DFT results

La5Al2As (I4/mcm) by r²SCAN -> energy above the convex hull 76 meV atom⁻¹, E_coh 4.34 eV per atom, total DOS at the Fermi energy 0.88 per eV per atom, γ_band 16.64 mJ/(mol K²), D_calc 5.79 g/cm³
ZrFeP (Pnma) by r²SCAN -> specific heat c at T = 300 K 0.387 J g⁻¹ K⁻¹, electronic contribution to the heat capacity 0.9 J/(mol K)
V4GaC3 (P63/mmc) by r²SCAN -> energy above the convex hull 0.0 meV atom⁻¹, E_coh 6.15 eV per atom, total DOS at the Fermi energy 0.36 per eV per atom, γ_band 6.80 mJ/(mol K²), D_calc 6.22 g/cm³
ZrTiSe4 (P2/m) by PBEsol+DMFT -> Sommerfeld coefficient γ 0.726 mJ/(mol K²)
La11Au4In9 (Cmmm) by r²SCAN -> energy above the convex hull 0.0 meV atom⁻¹, E_coh 4.03 eV per atom, total DOS at the Fermi energy 0.67 per eV per atom, γ_band 38.2 mJ/(mol K²), D_calc 8.02 g/cm³, spin-orbit-corrected formation energy per atom -0.775 eV per atom
SrMgNiGe2 (I-4m2) by r²SCAN -> energy above the convex hull 89 meV atom⁻¹, E_coh 3.62 eV per atom, total DOS at the Fermi energy 0.45 per eV per atom, γ_band 5.30 mJ/(mol K²), D_calc 5.29 g/cm³
AuPClF3 (Pnma) by r2SCAN+rVV10 -> constant-volume heat capacity at 50 K 46.8 J/(mol K), constant-volume heat capacity at 100 K 75.0 J/(mol K), constant-volume heat capacity at 200 K 103.8 J/(mol K), constant-volume heat capacity at 298 K 118.8 J/(mol K), constant-volume heat capacity at 600 K 138.6 J/(mol K), constant-volume heat capacity at 1000 K 145.2 J/(mol K)
Sn2Ge4Te7 (R-3m) by r2SCAN+rVV10 -> energy above the convex hull 27 meV atom⁻¹, E_coh 3.24 eV per atom, total DOS at the Fermi energy 0.40 per eV per atom, γ_band 12.2 mJ/(mol K²), D_calc 6.31 g/cm³, spin-orbit-corrected formation energy per atom -0.106 eV per atom
La5Ir2Au2 (Cmce) by r²SCAN -> energy above the convex hull 39 meV atom⁻¹, E_coh 5.33 eV per atom, total DOS at the Fermi energy 0.97 per eV per atom, γ_band 20.61 mJ/(mol K²), D_calc 9.95 g/cm³, spin-orbit-corrected formation energy per atom -0.797 eV per atom
HgInAsSe (R3m) by GGA-PBEsol -> min. optical phonon freq. at Γ (imag. as negative) 27.70 1/cm, average linear thermal expansion coefficient at 300 K 5.504 ×10⁻⁶ K⁻¹, Grüneisen constant γ at 300 K 0.626, isobaric heat capacity Cp at T = 300 K 96.40 J/(mol K), S at 298.15 K 176.84 J/(mol K)
BaCoNiSb2 (I-4m2) by PBEsol+DMFT -> Sommerfeld coefficient γ 22.230 mJ/(mol K²)
MgGaO(BO3) (Pnma) by r²SCAN -> phonon entropy Sph(50 K) 2.8 J/(mol K), phonon entropy Sph(100 K) 16.1 J/(mol K), phonon entropy Sph(200 K) 56.0 J/(mol K), phonon entropy Sph(298 K) 95.9 J/(mol K), phonon entropy Sph(600 K) 189.0 J/(mol K), phonon entropy Sph(1000 K) 270.2 J/(mol K)
NbSiO4 (I41/amd) by r²SCAN -> phonon entropy Sph(50 K) 2.4 J/(mol K), phonon entropy Sph(100 K) 14.4 J/(mol K), phonon entropy Sph(200 K) 51.0 J/(mol K), phonon entropy Sph(298 K) 85.2 J/(mol K), phonon entropy Sph(600 K) 166.8 J/(mol K), phonon entropy Sph(1000 K) 236.4 J/(mol K)
Cu5SiSb (P4/mmm) by r²SCAN -> energy above the convex hull 101 meV atom⁻¹, E_coh 3.77 eV per atom, total DOS at the Fermi energy 0.23 per eV per atom, γ_band 3.71 mJ/(mol K²), D_calc 7.88 g/cm³, spin-orbit-corrected formation energy per atom 0.045 eV per atom
SrGa2(P2O7)2 (P-1) by r²SCAN -> constant-volume heat capacity at 50 K 46 J/(mol K), constant-volume heat capacity at 100 K 130 J/(mol K), constant-volume heat capacity at 200 K 256 J/(mol K), constant-volume heat capacity at 298 K 334 J/(mol K), constant-volume heat capacity at 600 K 447 J/(mol K), constant-volume heat capacity at 1000 K 491 J/(mol K)
La3RhAl3Ge2 (P-62m) by r²SCAN -> energy above the convex hull 55 meV atom⁻¹, E_coh 4.82 eV per atom, total DOS at the Fermi energy 0.30 per eV per atom, γ_band 6.39 mJ/(mol K²), D_calc 6.10 g/cm³
Ta2Zr3VN6 (P-6m2) by PBEsol+DMFT -> Sommerfeld coefficient γ 16.61 mJ/(mol K²)
InCrCl6 (C2) by r2SCAN+U+rVV10 -> constant-volume heat capacity at 50 K 52.0 J/(mol K), constant-volume heat capacity at 100 K 112.0 J/(mol K), constant-volume heat capacity at 200 K 166.4 J/(mol K), constant-volume heat capacity at 298 K 183.2 J/(mol K), constant-volume heat capacity at 600 K 195.2 J/(mol K), constant-volume heat capacity at 1000 K 197.6 J/(mol K)
TaMn4Mo5 (P4/mmm) by PBEsol+DMFT (remark: doubtful: the result may owe much to the strain of another method's geometry) -> Sommerfeld coefficient γ 107.6 mJ/(mol K²)
ZrNiAuAl (P-3m1) by PBEsol+DMFT -> Sommerfeld coefficient γ 5.820 mJ/(mol K²)
SrPtGe2 (R-3m) by r²SCAN -> energy above the convex hull 45 meV atom⁻¹, E_coh 4.55 eV per atom, total DOS at the Fermi energy 0.30 per eV per atom, γ_band 2.84 mJ/(mol K²), D_calc 8.13 g/cm³, spin-orbit-corrected formation energy per atom -0.735 eV per atom
MnAl12 (Im-3) by PBEsol+DMFT -> Sommerfeld coefficient γ 7.62 mJ/(mol K²)
thallium monoselenide (TlSe) (I4/mmm) by r2SCAN, harmonic, at constant volume -> harmonic phonon specific heat Cph at 298 K using the r2SCAN functional 49.2 J/(mol K); vs measured: TlSe (α, I4/mcm): heat capacity = 50.1 J/(mol K) (298.15 K)
La2Pt2O7 (Fd-3m) by r²SCAN -> constant-volume heat capacity at 50 K 37 J/(mol K), constant-volume heat capacity at 100 K 91 J/(mol K), constant-volume heat capacity at 200 K 172 J/(mol K), constant-volume heat capacity at 298 K 214 J/(mol K), constant-volume heat capacity at 600 K 256 J/(mol K), constant-volume heat capacity at 1000 K 267 J/(mol K)